Simulation summary

Formula  Space group  Theory  Result
Ir1 P1 Zr1  Pnma  DFT (r2SCAN)  imaginary dielectric function ε2 (interband only) at 0.5 eV 30; imaginary dielectric function ε2 (interband only) at 0.75 eV 22; imaginary dielectric function ε2 (interband only) at 1 eV 17; imaginary dielectric function ε2 (interband only) at 1.25 eV 18; imaginary dielectric function ε2 (interband only) at 1.5 eV 24; imaginary dielectric function ε2 (interband only) at 2 eV 28
N1 Sn3 Zr5  P6₃/mcm  DFT (r2SCAN)  imaginary dielectric function ε2 (interband only) at 0.5 eV 34; imaginary dielectric function ε2 (interband only) at 0.75 eV 28; imaginary dielectric function ε2 (interband only) at 1 eV 23; imaginary dielectric function ε2 (interband only) at 1.25 eV 18; imaginary dielectric function ε2 (interband only) at 1.5 eV 21; imaginary dielectric function ε2 (interband only) at 2 eV 17
Cu1 Rh2 Zn1  Cm  DFT (r2SCAN)  imaginary dielectric function ε2 (interband only) at 0.5 eV 125; imaginary dielectric function ε2 (interband only) at 0.75 eV 65; imaginary dielectric function ε2 (interband only) at 1 eV 42; imaginary dielectric function ε2 (interband only) at 1.25 eV 32; imaginary dielectric function ε2 (interband only) at 1.5 eV 29; imaginary dielectric function ε2 (interband only) at 2 eV 28
Al1 Co1 Ga4  I4/mcm  DFT (r2SCAN)  imaginary dielectric function ε2 (interband only) at 3 eV 31; imaginary dielectric function ε2 (interband only) at 5 eV 8.4
W2OsB2  Pnnm  DFT (r2SCAN)  imaginary dielectric function ε2 (interband only) at 3 eV 19; imaginary dielectric function ε2 (interband only) at 5 eV 14
Mn1 Ni4 Pd1  F-43m  DFT (r2SCAN)  imaginary dielectric function ε2 (interband only) at 3 eV 14; imaginary dielectric function ε2 (interband only) at 5 eV 5.9
Al1 Cu5 P1  P4/mmm  DFT (r2SCAN)  imaginary dielectric function ε2 (interband only) at 3 eV 9.6; imaginary dielectric function ε2 (interband only) at 5 eV 7.3
C1 Nb1 V2  Cmcm  DFT (r2SCAN)  imaginary dielectric function ε2 (interband only) at 3 eV 22; imaginary dielectric function ε2 (interband only) at 5 eV 14
Cu1 La2 Sn3  Fmmm  DFT (r2SCAN)  imaginary dielectric function ε2 (interband only) at 3 eV 16; imaginary dielectric function ε2 (interband only) at 5 eV 8.1
La2MgSi3  Fmmm  DFT (r2SCAN)  imaginary dielectric function ε2 (interband only) at 0.5 eV 57; imaginary dielectric function ε2 (interband only) at 0.75 eV 40; imaginary dielectric function ε2 (interband only) at 1 eV 33; imaginary dielectric function ε2 (interband only) at 1.25 eV 27; imaginary dielectric function ε2 (interband only) at 1.5 eV 19; imaginary dielectric function ε2 (interband only) at 2 eV 13
ordered Hf₀.₅Zr₁.₅CS  P3m1  DFT (r2SCAN)  imaginary dielectric function ε2 (interband only) at 0.5 eV 45; imaginary dielectric function ε2 (interband only) at 0.75 eV 41; imaginary dielectric function ε2 (interband only) at 1 eV 36; imaginary dielectric function ε2 (interband only) at 1.25 eV 30; imaginary dielectric function ε2 (interband only) at 1.5 eV 22; imaginary dielectric function ε2 (interband only) at 2 eV 10
Cu2Au7  P-62m  DFT (r2SCAN)  imaginary dielectric function ε2 (interband only) at 0.5 eV 101; imaginary dielectric function ε2 (interband only) at 0.75 eV 54; imaginary dielectric function ε2 (interband only) at 1 eV 19; imaginary dielectric function ε2 (interband only) at 1.25 eV 8.9; imaginary dielectric function ε2 (interband only) at 1.5 eV 5.4; imaginary dielectric function ε2 (interband only) at 2 eV 7.8
LaNiIn4  Cmcm  DFT (r2SCAN)  imaginary dielectric function ε2 (interband only) at 0.5 eV 81; imaginary dielectric function ε2 (interband only) at 0.75 eV 51; imaginary dielectric function ε2 (interband only) at 1 eV 41; imaginary dielectric function ε2 (interband only) at 1.25 eV 35; imaginary dielectric function ε2 (interband only) at 1.5 eV 32; imaginary dielectric function ε2 (interband only) at 2 eV 22
Ga4 Ge1 Mg5  P4/mmm  DFT (r2SCAN)  imaginary dielectric function ε2 (interband only) at 0.5 eV 57; imaginary dielectric function ε2 (interband only) at 0.75 eV 19; imaginary dielectric function ε2 (interband only) at 1 eV 48; imaginary dielectric function ε2 (interband only) at 1.25 eV 17; imaginary dielectric function ε2 (interband only) at 1.5 eV 8.6; imaginary dielectric function ε2 (interband only) at 2 eV 4.5
Ga3 Rh4 Y1  R-3m  DFT (r2SCAN)  imaginary dielectric function ε2 (interband only) at 0.5 eV 19; imaginary dielectric function ε2 (interband only) at 0.75 eV 20; imaginary dielectric function ε2 (interband only) at 1 eV 25; imaginary dielectric function ε2 (interband only) at 1.25 eV 25; imaginary dielectric function ε2 (interband only) at 1.5 eV 25; imaginary dielectric function ε2 (interband only) at 2 eV 21
Ag4 Pt3  C2/m  DFT (r2SCAN)  imaginary dielectric function ε2 (interband only) at 0.5 eV 66; imaginary dielectric function ε2 (interband only) at 0.75 eV 54; imaginary dielectric function ε2 (interband only) at 1 eV 42; imaginary dielectric function ε2 (interband only) at 1.25 eV 30; imaginary dielectric function ε2 (interband only) at 1.5 eV 23; imaginary dielectric function ε2 (interband only) at 2 eV 17
ScRh5  Cmmm  DFT (r2SCAN)  imaginary dielectric function ε2 (interband only) at 3 eV 17; imaginary dielectric function ε2 (interband only) at 5 eV 7.9
Hf1 P1 Ti2  Cmcm  DFT (r2SCAN)  imaginary dielectric function ε2 (interband only) at 3 eV 16; imaginary dielectric function ε2 (interband only) at 5 eV 9.3
Al8 Mn4 Sc1  I4/mmm  DFT (r2SCAN)  imaginary dielectric function ε2 (interband only) at 3 eV 13; imaginary dielectric function ε2 (interband only) at 5 eV 12
Ag5 Pd6 Te1  Immm  DFT (r2SCAN)  imaginary dielectric function ε2 (interband only) at 3 eV 9.3; imaginary dielectric function ε2 (interband only) at 5 eV 5.2
Ir2 Y4 Zn1  R-3m  DFT (r2SCAN)  imaginary dielectric function ε2 (interband only) at 3 eV 10; imaginary dielectric function ε2 (interband only) at 5 eV 12
In1 Pt1 Ru2 Sc4  R-3m  DFT (r2SCAN)  imaginary dielectric function ε2 (interband only) at 3 eV 13; imaginary dielectric function ε2 (interband only) at 5 eV 10
Bi1 La4 P1 Te2  P2/m  r2SCAN+rVV10  imaginary dielectric function ε2 (interband only) at 0.5 eV 12; imaginary dielectric function ε2 (interband only) at 0.75 eV 8.9; imaginary dielectric function ε2 (interband only) at 1 eV 4.8; imaginary dielectric function ε2 (interband only) at 1.25 eV 2.2; imaginary dielectric function ε2 (interband only) at 1.5 eV 1.5; imaginary dielectric function ε2 (interband only) at 2 eV 4.6
As2 Ge2 Ti5  Cmce  DFT (r2SCAN)  imaginary dielectric function ε2 (interband only) at 3 eV 14; imaginary dielectric function ε2 (interband only) at 5 eV 11
Sc3C2F  Immm  DFT (r2SCAN)  imaginary dielectric function ε2 (interband only) at 3 eV 6.4; imaginary dielectric function ε2 (interband only) at 5 eV 8.4
Cu1 Rh1 Ti4  P4/mmm  DFT (r2SCAN)  imaginary dielectric function ε2 (interband only) at 0.5 eV 54; imaginary dielectric function ε2 (interband only) at 0.75 eV 56; imaginary dielectric function ε2 (interband only) at 1 eV 45; imaginary dielectric function ε2 (interband only) at 1.25 eV 34; imaginary dielectric function ε2 (interband only) at 1.5 eV 30; imaginary dielectric function ε2 (interband only) at 2 eV 31
Ag1 Au5 Mg3  P6₃/mcm  DFT (r2SCAN)  imaginary dielectric function ε2 (interband only) at 0.5 eV 83; imaginary dielectric function ε2 (interband only) at 0.75 eV 73; imaginary dielectric function ε2 (interband only) at 1 eV 45; imaginary dielectric function ε2 (interband only) at 1.25 eV 26; imaginary dielectric function ε2 (interband only) at 1.5 eV 17; imaginary dielectric function ε2 (interband only) at 2 eV 8.5
Au5 Ga1 Pd4  C2/m  DFT (r2SCAN)  imaginary dielectric function ε2 (interband only) at 3 eV 9.6; imaginary dielectric function ε2 (interband only) at 5 eV 5.5
Ca1 Mg12  I4/mmm  DFT (r2SCAN)  imaginary dielectric function ε2 (interband only) at 0.5 eV 162; imaginary dielectric function ε2 (interband only) at 0.75 eV 65; imaginary dielectric function ε2 (interband only) at 1 eV 57; imaginary dielectric function ε2 (interband only) at 1.25 eV 48; imaginary dielectric function ε2 (interband only) at 1.5 eV 29; imaginary dielectric function ε2 (interband only) at 2 eV 12
Al1 Ba2 Cu3 Ge4  P-4m2  DFT (r2SCAN)  imaginary dielectric function ε2 (interband only) at 3 eV 15; imaginary dielectric function ε2 (interband only) at 5 eV 7.6
Ag1 Mg3 Sn4 Sr2  P-4m2  DFT (r2SCAN)  imaginary dielectric function ε2 (interband only) at 0.5 eV 38; imaginary dielectric function ε2 (interband only) at 0.75 eV 17; imaginary dielectric function ε2 (interband only) at 1 eV 12; imaginary dielectric function ε2 (interband only) at 1.25 eV 7.5; imaginary dielectric function ε2 (interband only) at 1.5 eV 11; imaginary dielectric function ε2 (interband only) at 2 eV 16
BaAu2Al2  C2/c  DFT (r2SCAN)  imaginary dielectric function ε2 (interband only) at 3 eV 8.9; imaginary dielectric function ε2 (interband only) at 5 eV 5.7